DFT results

Within r2SCAN+rVV10, Zr0.67Ge0.05Te0.28O2 glass (remark: a learned potential made the glass; this method failed its lab check; its conductivities tend to be low) is found to have a thermal conductivity at 600 K from Allen-Feldman theory of 0.930 W m-1 K-1.
Within DFT (r2SCAN), Zr3AlC2 MAX phase is found to have a shear elastic modulus of 113 GPa and an elastic modulus (E) of 271 GPa.
Within r2SCAN+U, PtCrO2 (R-3m) is found to have a nearest-neighbour Cr–O distance of 1.97 Å and a nearest-neighbour Pt–O distance of 2.01 Å.
Zr4GeC2P (P-6m2) was studied in LAK, where its ΔHf equals -1.01 eV atom⁻¹.